Simulation summary

r2SCAN+U predicts that Zn3VO5 (space group P21) has a unit cell volume of 601.6 Å³ and a number of formula units Z of 6.

DFT-PBE gives NaYO2 (space group R-3m) a unit cell volume (hexagonal axes, Z = 3) of 169.9 Å³.

DFT (LDA) gives PbGe14Si (space group P3m1) a unit cell volume of 373.9 Å³ and a number of atoms in the cell of 16.

DFT-r2SCAN gives ZrMoSi4 (space group P2) a unit cell volume (18 atoms) of 267.2 Å³ and a volume per atom of 14.85 Å³.

DFT-r2SCAN gives NbNiGe (space group Pnma) a unit cell volume of 169.6 Å³ and a number of formula units Z of 4.

PET-OMat-S (machine-learned potential) predicts that UCu2Si2 (space group I4/mmm) has a unit cell volume (10 atoms) of 156.2 Å³ and a volume per atom of 15.62 Å³.

SevenNet-0 (machine-learned potential) gives HfZrMoZn (space group P4mm) a unit cell volume of 75.96 Å³, a number of formula units Z of 1 and a volume per atom of 18.99 Å³.

r2SCAN+D3 predicts that BiO2 (space group C2/c) has a unit cell volume (24 atoms) of 336.7 Å³ and a volume per atom of 14.03 Å³.

DFT-r2SCAN predicts that Ca2Cu2AsBi (space group Amm2) has a unit cell volume (12 atoms) of 268.9 Å³.

PET-OMat-S (machine-learned potential) predicts that Ca2PdCuN2 (space group Pmmm) has a unit cell volume of 97.24 Å³, a number of formula units Z of 1 and a volume per atom of 16.21 Å³.

DFT-HSE06 predicts that KLaSSe (space group R3m) has a unit cell volume (hexagonal axes) of 369.1 Å³ and a number of formula units Z of 3.

GFN1-xTB (tight binding) gives Ge6SiC (space group P3m1) a unit cell volume of 169.9 Å³, a number of formula units Z of 1 and a volume per atom of 21.24 Å³.

PET-OMAD-S (machine-learned potential) gives Ti6GaAl5 (space group C2/m) a unit cell volume (24 atoms) of 375.5 Å³.

r2SCAN+rVV10 predicts that NaInSeS (space group P3m1) has a unit cell volume of 89.20 Å³ and a number of atoms in the cell of 4.

DFT-r2SCAN predicts that Zr4RhSi4 (space group C2/m) has a unit cell volume of 308.5 Å³ and a number of atoms in the cell of 18.

r2SCAN+rVV10 gives AgCl (space group F-43m) a unit cell volume of 209.3 Å³ and a number of formula units Z of 4.